In4As2PSb (space group P-42m) | GFN1-xTB (tight binding) | cell volume (8 atoms): 233.3 Å³
Pb2NbTiO6 (space group Pmm2) | PET-MAD-S 1.6 (machine-learned potential) | cell volume: 128.1 Å³ | number of atoms in the cell: 10
MgCd2Te3 (space group P3m1) | PET-OMAD-S (machine-learned potential) | cell volume: 203.6 Å³ | number of formula units Z: 1
LaRbO2 (space group R-3m, no. 166) | DFT (PBEsol) | cell volume (hexagonal axes, 12 atoms): 231.5 Å³ | volume per atom: 19.29 Å³
MnCuKF6 (space group Pccm, no. 49) | r2SCAN meta-GGA | cell volume (Z = 2): 247.5 Å³
ScO2 (scandium dioxide) (space group Fm-3m, no. 225) | MACE-MPA-0 (machine-learned potential) | cell volume: 135.2 Å³ | number of formula units Z: 4 | volume per atom: 11.27 Å³
LaPtAl (space group Pnma) | DFT (PBEsol) | cell volume: 253.5 Å³ | number of atoms in the cell: 12
Sn3Ge2C (space group P3m1) | rev-vdW-DF2 | cell volume: 140.5 Å³ | number of formula units Z: 1
PdTh (space group Pnma, no. 62) | r2SCAN meta-GGA | cell volume: 195.4 Å³ | number of formula units Z: 4
Ca2MgHg (space group Fm-3m) | DFT (PBEsol) | cell volume: 436.8 Å³ | number of formula units Z: 4
half-Heusler CuMgSb (space group F-43m, no. 216) | DFT-LDA | cell volume (Z = 4): 226.1 Å³
VTaNa2O6 (space group R3, no. 146) | PET-MAD-S 1.6 (machine-learned potential) | cell volume (hexagonal axes): 334.4 Å³ | number of formula units Z: 3 | volume per atom: 11.15 Å³
LiNa2P (space group P6_3/mmc, no. 194) | r2SCAN meta-GGA | cell volume: 159.8 Å³ | number of atoms in the cell: 8
zincblende mercury selenide | DFT (PBEsol) | cell volume (8 atoms): 230.6 Å³
LiCl (lithium chloride) (space group P6_3/mmc, no. 194) | r2SCAN0 | cell volume (Z = 4): 131.9 Å³ | volume per atom: 16.49 Å³
Ti2ZrHfGe2Si6 (space group C2, no. 5) | PET-OMat-S (machine-learned potential) | cell volume: 380.8 Å³ | number of formula units Z: 2
Zr2LaKO6 (space group Amm2, no. 38) | SevenNet-l3i5 (machine-learned potential) | cell volume (20 atoms): 295.1 Å³ | volume per atom: 14.76 Å³
CsSbCO3F2 (space group P1, no. 1) | PBE0 | cell volume (Z = 1): 158.4 Å³ | volume per atom: 19.80 Å³
GaCu2AuSc4 (space group R-3m, no. 166) | r2SCAN+SOC | cell volume (hexagonal axes, 24 atoms): 432.3 Å³
TaYN2O (space group Pmc2_1, no. 26) | DFT (PBEsol) | cell volume (Z = 2): 124.2 Å³ | volume per atom: 12.42 Å³
In3SbSe3 (space group P3m1, no. 156) | r2SCAN+rVV10 | cell volume: 425.2 Å³ | number of atoms in the cell: 14
LaAgW2O8 (silver lanthanum tungstate) (space group I-4, no. 82) | r2SCAN meta-GGA | cell volume: 337.1 Å³ | number of formula units Z: 2
MnF3 (space group Pnma) | r2SCAN+U | cell volume (16 atoms): 209.0 Å³
ThLi2GeSe4 (space group P2/m, no. 10) | r2SCAN meta-GGA | cell volume (8 atoms): 189.7 Å³